First-principles data

Ca4Rh [Pm-3m]
functional: r2SCAN
energy above the hull (EAH): 56 meV atom⁻¹
cohesive energy per atom: 2.95 eV/atom
DOS at EF: 0.74 per eV per atom
unrenormalized Sommerfeld coefficient γ0: 8.70 mJ/(mol K²)
calculated density: 2.50 g/cc

Hf2Rh3Al [P-3m1]
functional: r2SCAN
energy above the hull (EAH): 52 meV atom⁻¹
cohesive energy per atom: 6.43 eV/atom
DOS at EF: 0.53 per eV per atom
unrenormalized Sommerfeld coefficient γ0: 7.50 mJ/(mol K²)
calculated density: 11.96 g/cc
ΔHf (incl. SOC): -0.997 eV/atom

Sr2Mg5Zn4 [C2/m]
functional: r2SCAN
energy above the hull (EAH): 65 meV atom⁻¹
cohesive energy per atom: 1.74 eV/atom
DOS at EF: 0.55 per eV per atom
unrenormalized Sommerfeld coefficient γ0: 14.3 mJ/(mol K²)
calculated density: 3.37 g/cc

PbUS3 [Pnma]
functional: r²SCAN+rVV10
energy above the hull (EAH): 60 meV atom⁻¹
cohesive energy per atom: 4.97 eV/atom
DOS at EF: 0.42 per eV per atom
unrenormalized Sommerfeld coefficient γ0: 4.95 mJ/(mol K²)
calculated density: 6.67 g/cc
ΔHf (incl. SOC): -1.256 eV/atom